Calculated properties

* hexagonal Nb5B12 in P6/mmm, hexagonal: GGA-PBE shear modulus 227 GPa, Young's modulus 529 GPa
* orthorhombic W3MnB4 in Amm2, orthorhombic: r²SCAN shear modulus 196 GPa, Young's modulus 486 GPa
* rhombohedral CoAl(BO3)2 in R-3, rhombohedral: GGA-PBE shear modulus 135.5 GPa, Young's modulus 333 GPa
* Ce2C3 in I-43d: GGA-PBE shear modulus 70.5 GPa, Young's modulus 176 GPa
* monoclinic Mg4Ir4GaP in C2, monoclinic: r²SCAN shear modulus 46 GPa, Young's modulus 122 GPa
* Pt3Al in Pm-3m: GGA-PBE shear modulus 91.6 GPa, Young's modulus 242 GPa
* orthorhombic GdSi in Pnma, orthorhombic: GGA-PBE shear modulus 60 GPa, Young's modulus 146 GPa
* orthorhombic KAuS2 in Pbam, orthorhombic: r²SCAN shear modulus 12 GPa, Young's modulus 32 GPa
* monoclinic Re2O7 in C2/m, monoclinic: r2SCAN+rVV10 shear modulus 29 GPa, Young's modulus 68.1 GPa
* cubic Th3TlN in Pm-3m, cubic: r²SCAN shear modulus 45 GPa, Young's modulus 117 GPa
* cubic BaH(BH4) in F-43m, cubic: r2SCAN+rVV10 shear modulus 10.9 GPa, Young's modulus 29.3 GPa
* hexagonal BaMo3S3 in P63/m, hexagonal: r²SCAN shear modulus 34 GPa, Young's modulus 87 GPa
* orthorhombic LaCu2Ga in Pmma, orthorhombic, non-spin-polarized: r2SCAN+rVV10 shear modulus 23 GPa, Young's modulus 62 GPa
* monoclinic NaCuO2 in C2/m, monoclinic: r2SCAN+rVV10 shear modulus 39.9 GPa, Young's modulus 102 GPa
* orthorhombic TiVP in Pnma, orthorhombic: r²SCAN shear modulus 126 GPa, Young's modulus 311 GPa
* tetragonal MgIr4Zn3 in P4/mmm, tetragonal: r²SCAN shear modulus 85 GPa, Young's modulus 225 GPa
* Cs2AgBiCl6 double perovskite in Fm-3m: r²SCAN shear modulus 10 GPa, Young's modulus 28 GPa
* Li3HoBr6 in C2/m: r2SCAN+rVV10 shear modulus 13 GPa, Young's modulus 33 GPa
* MgPdCuIn in F-43m: r²SCAN shear modulus 37 GPa, Young's modulus 99 GPa
* orthorhombic BaSc2OF6 in Cmcm, orthorhombic: r²SCAN shear modulus 46 GPa, Young's modulus 119 GPa
* monoclinic Hg2O in P2/c, monoclinic: r2SCAN+rVV10 shear modulus 13 GPa, Young's modulus 35 GPa
* hexagonal LiBC in P-6m2, hexagonal: GGA-PBE shear modulus 118 GPa, Young's modulus 281 GPa
* GdFeSi2 in Cmcm: r²SCAN shear modulus 71 GPa, Young's modulus 176 GPa
* LuIrGe in Pnma: r²SCAN shear modulus 77 GPa, Young's modulus 199 GPa
* orthorhombic Ca2Au4CdSn in Amm2, orthorhombic: r²SCAN shear modulus 19 GPa, Young's modulus 52 GPa
* rhombohedral CsOsF6 in R-3, rhombohedral: r²SCAN shear modulus 7 GPa, Young's modulus 17 GPa
* trigonal Pt2Ga3 in P-3m1, trigonal: r²SCAN shear modulus 46 GPa, Young's modulus 124 GPa
* rhombohedral Li2Rh2Be15 in R-3m, rhombohedral: GGA-PBE shear modulus 71 GPa, Young's modulus 171 GPa
* ZrCu2P2 in P-3m1: r²SCAN shear modulus 67 GPa, Young's modulus 173 GPa
* orthorhombic CeSmAl2O6 in Pmc21, orthorhombic: GGA-PBE shear modulus 108 GPa, Young's modulus 269 GPa
* cubic Mn2NiCu in Fm-3m, cubic: r²SCAN shear modulus 53 GPa, Young's modulus 140 GPa
* tetragonal HgCdTe2 in I-42d, tetragonal: r2SCAN+rVV10 shear modulus 13 GPa, Young's modulus 37 GPa